crystal & symmetry & theory & remark & formation energy [eV per atom] \\
\hline
CdHg₂ZnS₄ & R3m, no. 160 & SCAN+rVV10 & doubtful: it includes the strain energy of another functional's geometry & -0.5 \\
HfNbCN & Pmma, no. 51 & HSE06 hybrid DFT & doubtful: it includes the strain energy of another functional's geometry & -1.0 \\
C4H11AuBIN2 & P-1 & r2SCAN+rVV10 & - & -0.2 \\
AgGaTeI₂ & Cm, no. 8 & r2SCAN+rVV10 & - & -0.4 \\
KPbFe₂Cl₈ & P1, no. 1 & r2SCAN+U+rVV10 & - & -1.3 \\
Hf₂VSSe₅ & P3m1, no. 156 & rev-vdW-DF2 & - & -1.1 \\
ScGaBr₆ & Fm3̄m, no. 225 & HSE06 hybrid DFT & doubtful: it includes the strain energy of another functional's geometry & -1.2 \\
GdSnO & P4/nmm & MACE-MPA-0 (machine-learned potential) & - & -2.3 \\
Ca₃FeAlSi₃O₁₂ & Ia3̄, no. 206 & r2SCAN+U & - & -3.2 \\
L12 Ni3Co & Pm-3m & TPSS & - & 0.0 \\
LaPt2Zn2 & I4/mmm & HSE06 hybrid DFT & - & -0.9 \\
CuNi2Al3 & P4/mmm & r2SCAN+rVV10 & doubtful: it includes the strain energy of another functional's geometry & -0.6 \\